Formula; Symmetry; Functional; Unit cell volume (14 atoms) [Å³]; Volume per atom [Å³]
InSr2O3I; P4/nmm, #129; r2SCAN+rVV10; 279.9; 19.99